First-principles data

Calculations on hexagonal Ta2N (P-31m) (ε_biax = +1.5% in the (0001) plane, all other strains zero) with HSE06 yield a theoretical E_g of 0.00 eV. As measured, unstrained Ta2N (hexagonal, P63/mmc) has a band gap of 0 eV (metallic, no gap).